DFT results

In16 Mn1 Pb1 Sb32 Sn8 Zn6 [#111] by r²SCAN+rVV10 => unit cell volume (64 atoms) 2145 Å³, volume per atom 33.52 Å³
Br8 K2 Pb1 Pu1 [#10] by r²SCAN+rVV10 => unit cell volume 446.0 Å³, number of atoms in the cell 12